First-principles data

crystal & symmetry & theory & remark & result \\
\hline
ZnAl2SnN4 & Pc & r2SCAN meta-GGA & - & unit cell volume (16 atoms) 189.1 Å³; volume per atom 11.82 Å³ \\
tetragonal bismuth oxytelluride (Bi2O2Te) & I4/mmm & DFT (PBEsol) & doubtful: it relaxed to a cell whose proportions differ from the given one's by over 8% & unit cell volume 198.7 Å³; number of atoms in the cell 10; volume per atom 19.87 Å³ \\
trigonal Sr6IrO & P-31m & DFT (PBEsol) & - & cell volume V (8 atoms) 305.9 Å³; volume per atom 38.23 Å³ \\
SnGe4C & Cm & DFT (PBEsol) & - & unit-cell volume (12 atoms) 243.0 Å³; volume per atom 20.25 Å³ \\